| compound | space group | method | result |
|---|---|---|---|
| KAuTe | P63/mmc | PBE | unit cell volume 197.1 Å³; number of atoms in the cell 6; volume per atom 32.85 Å³ |
| Sn2PTeSe3 | C2 | r²SCAN | cell volume (28 atoms) 796.7 Å³ |
| Ta2PdSe4S2 | C2/m | r²SCAN+rVV10 | cell volume (18 atoms) 388.1 Å³ |
| InB6N4P3 | Imm2 | r²SCAN | unit cell volume 266.1 Å³; number of atoms in the cell 28 |
| InAlAsCl | R3m | rev-vdW-DF2 | conventional cell volume (hexagonal axes) 347.6 Å³; number of atoms in the cell 12; volume per atom 28.97 Å³ |
| BaAu2S2 | I41/amd | r²SCAN+rVV10 | unit-cell volume (20 atoms) 527.2 Å³; volume per atom 26.36 Å³ |
| ordered Hg0.2Cd0.8Se0.4Te0.6 | R3m | SevenNet-0 (machine-learned potential) | cell volume V (hexagonal axes, 30 atoms) 1016 Å³ |
| Li3Be2(N3)N2 | Pc | r²SCAN | conventional cell volume 197.2 Å³; number of atoms in the cell 20 |
| NaAgClBr | R3m | PBE | conventional cell volume (hexagonal axes, Z = 3) 293.1 Å³ |
| Zn2HgSSe2 | Cmc21 | r²SCAN | unit cell volume 568.1 Å³; number of atoms in the cell 24; volume per atom 23.67 Å³ |
| ordered In0.75Ga0.25As0.5Sb0.5 | P3m1 | MACE-MPA-0 (machine-learned potential) | conventional cell volume 252.3 Å³; number of atoms in the cell 8; volume per atom 31.54 Å³ |
| RhIrTeO6 | P42nm | HSE06 | unit-cell volume (18 atoms) 195.3 Å³; volume per atom 10.85 Å³ |
| ScNb2AsS4 | P-3m1 | PBE | volume of the conventional unit cell (Z = 1) 158.1 Å³; volume per atom 19.77 Å³ |
| NbZr2Zn3 | P4/mmm | HISS | conventional cell volume 105.4 Å³; number of atoms in the cell 6 |
| Hf2Ta2C3N | Pmmm | r²SCAN | unit cell volume 92.95 Å³; number of atoms in the cell 8 |
| In3CrO6 | Ia-3 | r²SCAN | unit-cell volume (80 atoms) 981.6 Å³; volume per atom 12.27 Å³ |